DFT results

formula, space group, method, CV at 50 K [J/(mol K)], CV at 100 K [J/(mol K)], CV at 200 K [J/(mol K)], CV at 298 K [J/(mol K)], CV at 600 K [J/(mol K)], CV at 1000 K [J/(mol K)], experiment
trigonal AgNiRuF6, "P-31c, no. 163", r2SCAN+U, 47.7, 99.9, 164.7, 192.6, 215.1, 221.4, -
MgRuO4, P2/c, r2SCAN, 9.6, 36.0, 83.4, 109.8, 136.8, 144.6, -
orthorhombic TiSe5, "Cmcm, no. 63", r2SCAN+rVV10, 49.8, 98.4, 131.4, 141.0, 147.6, 148.8, -
monoclinic CuGe2P3, "Cc, no. 9", r2SCAN, 27.0, 66.0, 112.8, 130.8, 144.6, 147.6, CuGe2P3 (phase not stated): heat capacity = 130 J/(mol K) (300 K)